Computed values

Compound  Symmetry  System  Functional  Result
Mo$_{2}$O$_{3}$  R$\bar{3}$c  +1.5% [11$\bar{2}$0] uniaxial strain  PBEsol+DMFT  γ 1.175 mJ/(mol K²)
HfFeAl$_{5}$  P4/mmm  at p = 10 GPa  PBEsol+DMFT  γ 7.406 mJ/(mol K²)
Y$_{4}$CoNi$_{3}$  Pmm2  -  r2SCAN  energy above the hull (EAH) 28 meV atom⁻¹; cohesive energy 4.68 eV per atom; DOS at E$_{F}$ 0.72 per eV per atom; bare electronic specific heat coefficient γ 13.52 mJ/(mol K²); ρ$_{calc}$ 6.01 g/cm^3
Ca$_{4}$AgSn$_{3}$  P4/mmm  -  r2SCAN  energy above the hull (EAH) 74 meV atom⁻¹; cohesive energy 3.24 eV per atom; DOS at E$_{F}$ 0.30 per eV per atom; bare electronic specific heat coefficient γ 5.68 mJ/(mol K²); ρ$_{calc}$ 4.74 g/cm^3; E$_{form}$ (SOC) -0.615 eV per atom
SrCu$_{2}$Ge$_{2}$  I4/mmm  -  r2SCAN  energy above the hull (EAH) 0.0 meV atom⁻¹; cohesive energy 3.87 eV per atom; DOS at E$_{F}$ 0.31 per eV per atom; bare electronic specific heat coefficient γ 3.60 mJ/(mol K²); ρ$_{calc}$ 6.49 g/cm^3
La$_{2}$Ru  P4$_{2}$/mnm  -  r2SCAN  energy above the hull (EAH) 36 meV atom⁻¹; cohesive energy 5.00 eV per atom; DOS at E$_{F}$ 0.39 per eV per atom; bare electronic specific heat coefficient γ 2.76 mJ/(mol K²); ρ$_{calc}$ 6.54 g/cm^3
Co$_{2}$HfSi$_{2}$  I4/mmm  at p = 6 GPa  PBEsol  lowest optical-branch frequency at the BZ center (negative for an imaginary mode) 152.4 cm-1; α$_{V}$/3 (300 K) 6.569 ×10⁻⁶ K⁻¹; heat-capacity-weighted average of the mode Grüneisen parameters at 300 K 1.640; heat capacity C$_{p}$ at 300 K 107.15 J/(mol K); entropy at 298.15 K 117.05 J/(mol K)
Zr$_{2}$MnAg  P4/mmm  -  r2SCAN  energy above the hull (EAH) 69 meV atom⁻¹; cohesive energy 4.43 eV per atom; DOS at E$_{F}$ 0.65 per eV per atom; bare electronic specific heat coefficient γ 6.16 mJ/(mol K²); ρ$_{calc}$ 7.40 g/cm^3